DFT results

Within r2SCAN, orthorhombic Au2 P4 Sr1 [Fddd, no. 70] is found to have a mean on-site interatomic force constant (IFC) for Sr of 34 N/m, a mean on-site interatomic force constant (IFC) for Au of 132 N/m and a mean on-site interatomic force constant (IFC) for P of 191 N/m.